When α-bismuth is calculated with optB86b-vdW, the volume of the unit cell (hexagonal axes, 6 atoms) is 213.5 Å³.

When NaAlSe₂ (space group I4̄2d, No. 122) is calculated with PET-OMAD-S+D3(BJ) (machine-learned potential), the volume of the unit cell is 387.4 Å³ and the number of formula units Z is 4.

We ran HSE06 on HgBe₂SeTe₂ (space group C222, No. 21) and found that its volume of the unit cell (12 atoms) is 266.1 Å³ and its volume per atom is 22.17 Å³.

We ran r2SCAN on SrZrF₆ (strontium hexafluorozirconate) (space group Cmme, No. 67) and found that its volume of the unit cell is 441.0 Å³, its number of formula units Z is 4 and its volume per atom is 13.78 Å³.

When Nb₆GaGe (space group Pm3̄, No. 200) is calculated with MS-PBEl, the volume of the unit cell is 136.0 Å³, the number of formula units Z is 1 and the volume per atom is 17.00 Å³.

When Y₆Ir₂Al (space group Immm, No. 71) is calculated with PBE, the volume of the unit cell is 930.2 Å³, the number of formula units Z is 4 and the volume per atom is 25.84 Å³.

When HF (space group Cmc21) is calculated with r2SCAN, the volume of the unit cell is 69.84 Å³ and the number of formula units Z is 4.

We ran r2SCAN on ScInS₂ (space group P6₃/mmc, No. 194) and found that its volume of the unit cell (8 atoms) is 180.2 Å³.

When Pb3SSe2 (space group P-3m1) is calculated with MACE-MPA-0 (machine-learned potential), the volume of the unit cell is 175.4 Å³ and the number of atoms in the cell is 6.

When KPbGeO₃F (space group P6̄m2, No. 187) is calculated with r2SCAN, the volume of the unit cell is 135.9 Å³ and the number of formula units Z is 1.

We ran PBE+D3(BJ) on CdHgS₂ (space group P4̄m2, No. 115) and found that its volume of the unit cell is 102.9 Å³ and its number of formula units Z is 1.

We ran r2SCAN+rVV10 on Bi2O3 (space group C2/m) and found that its volume of the unit cell (Z = 8) is 720.4 Å³ and its volume per atom is 18.01 Å³.